Calculated properties

crystal & symmetry & theory & result \\
\hline
Y(OH)$_2$I & P2$_1$/m, No. 11 & r2SCAN+rVV10 & formation energy relative to the convex hull 2 meV/atom; atomisation energy per atom 4.77 eV/atom; mass density 4.86 g/cm³; formation energy with SOC -2.070 eV/atom \\
AsS$_2$ & C2, No. 5 & r2SCAN+rVV10 & formation energy relative to the convex hull 16 meV/atom; atomisation energy per atom 3.20 eV/atom; mass density 3.28 g/cm³ \\
ordered Na$_{0.5}$Li$_{0.5}$Te$_{0.5}$Se$_{1.5}$ & P2$_1$/m, No. 11 & r2SCAN+rVV10 & formation energy relative to the convex hull 39 meV/atom; atomisation energy per atom 2.93 eV/atom; mass density 4.39 g/cm³; formation energy with SOC -0.700 eV/atom \\
Gd$_2$(BO$_3$)F$_3$ & P2$_1$/c, No. 14 & r²SCAN & formation energy relative to the convex hull 11 meV/atom; atomisation energy per atom 6.61 eV/atom; mass density 6.72 g/cm³ \\